Calculated properties

orthorhombic GaAlSbAs (I2<sub>1</sub>2<sub>1</sub>2<sub>1</sub>) by r2SCAN+rVV10 => unit cell volume 408.8 Å³, number of formula units Z 4
tetragonal Be<sub>2</sub>TeS (P-4m2) by GGA-PBE => unit cell volume 73.62 Å³, number of formula units Z 1, volume per atom 18.40 Å³
monoclinic KNaCuNbOTe<sub>3</sub> (P2<sub>1</sub>/c) by r²SCAN => unit cell volume 1031 Å³, number of formula units Z 4
rhombohedral Li<sub>2</sub>TaVO<sub>6</sub> (R-3) by PET-OMAD-S (machine-learned potential) => unit cell volume (hexagonal axes) 294.3 Å³, number of atoms in the cell 30, volume per atom 9.809 Å³
chalcopyrite LiGaSe<sub>2</sub> by r2SCAN+rVV10 => unit cell volume 367.5 Å³, number of atoms in the cell 16, volume per atom 22.97 Å³
cubic Sr<sub>2</sub>InTaO<sub>6</sub> (Fm-3m) by LDA => unit cell volume 527.1 Å³, number of formula units Z 4
tetragonal Rh<sub>2</sub>Pd<sub>2</sub>Be<sub>3</sub> (I4mm) by LDA => unit cell volume 152.3 Å³, number of atoms in the cell 14
cubic CoCu<sub>3</sub> (Fm-3m) by EAM (force field) => unit cell volume (Z = 4) 195.3 Å³, volume per atom 12.21 Å³
cubic TaWMoRe (F-43m) by r²SCAN => unit cell volume 254.9 Å³, number of atoms in the cell 16, volume per atom 15.93 Å³
monoclinic Bi<sub>4</sub>PO<sub>4</sub>I (C2/m) by PBE+D3 => unit cell volume (Z = 2) 411.3 Å³
orthorhombic NaTi<sub>2</sub>Cl<sub>6</sub> (Fdd2) by GGA-PBE => unit cell volume (72 atoms) 1752 Å³
cubic Y<sub>4</sub>Ga<sub>6</sub>Al<sub>7</sub> (Im-3m) by r²SCAN => unit cell volume (Z = 2) 646.7 Å³, volume per atom 19.02 Å³
monoclinic Bi<sub>2</sub>Sb<sub>4</sub>SeTe<sub>8</sub> (Cm) by rev-vdW-DF2 => unit cell volume 987.6 Å³, number of formula units Z 2
orthorhombic Ca<sub>2</sub>IrRhZn<sub>4</sub> (Amm2) by HSE06 => unit cell volume (Z = 2) 312.5 Å³, volume per atom 19.53 Å³
orthorhombic Sn<sub>3</sub>GeO<sub>8</sub> (Pmmm) by GGA-PBE => unit cell volume 143.2 Å³, number of formula units Z 1
orthorhombic ordered ZnS<sub>0.75</sub>Te<sub>0.25</sub> (Amm2) by GGA-PBEsol => unit cell volume (16 atoms) 340.8 Å³, volume per atom 21.30 Å³
V5Tl (Cmmm) by LDA => unit cell volume 167.7 Å³, number of atoms in the cell 12
W6MoRh (Cmmm) by PET-MAD-S 1.6 (machine-learned potential) => unit cell volume (16 atoms) 249.4 Å³
hexagonal B<sub>2</sub>NP (P-6m2) by rev-vdW-DF2 => unit cell volume (4 atoms) 49.08 Å³, volume per atom 12.27 Å³
orthorhombic GeZrO<sub>4</sub> (Cmmm) by GGA-PBE => unit cell volume (Z = 2) 137.7 Å³
trigonal BaTaNbF<sub>6</sub> (P312) by GGA-PBEsol => unit cell volume 133.0 Å³, number of formula units Z 1, volume per atom 14.78 Å³
monoclinic Ga<sub>3</sub>In<sub>2</sub>Bi<sub>3</sub>Sb<sub>2</sub> (C2) by r²SCAN => unit cell volume 662.1 Å³, number of atoms in the cell 20, volume per atom 33.10 Å³
AuSiP (R3m) by HSE06 => unit cell volume (hexagonal axes) 183.6 Å³, number of formula units Z 3
rhombohedral Hg<sub>2</sub>Ga<sub>2</sub>S<sub>3</sub>Se (R3m) by r2SCAN+D3(BJ) => unit cell volume (hexagonal axes) 615.6 Å³, number of formula units Z 3
monoclinic Tl<sub>3</sub>AmS<sub>3</sub> (P2<sub>1</sub>/m) by r2SCAN+rVV10 => unit cell volume (Z = 2) 407.5 Å³
K4Na2Al2AsP3 (Cm) by PET-OMat-S (machine-learned potential) => unit cell volume 632.5 Å³, number of formula units Z 2
trigonal Zr<sub>3</sub>Nb<sub>2</sub>TiN<sub>6</sub> (P3m1) by GGA-PBEsol => unit cell volume (12 atoms) 131.0 Å³, volume per atom 10.91 Å³
monoclinic In<sub>3</sub>GaAl<sub>2</sub>As<sub>6</sub> (Cm) by HSE06 => unit cell volume (Z = 2) 610.6 Å³, volume per atom 25.44 Å³
Y5Al2N7 (R-3m) by PET-MAD-S 1.6 (machine-learned potential) => unit cell volume (hexagonal axes, Z = 3) 539.5 Å³
KRbAuBr3Cl (Pm) by HSE06 => unit cell volume (Z = 1) 252.0 Å³, volume per atom 36.01 Å³
rhombohedral CsInS<sub>2</sub> (R-3m) by LDA => unit cell volume (hexagonal axes) 304.3 Å³, number of atoms in the cell 12
monoclinic Co<sub>3</sub>Si<sub>5</sub> (C2/m) by r²SCAN => unit cell volume 761.0 Å³, number of formula units Z 8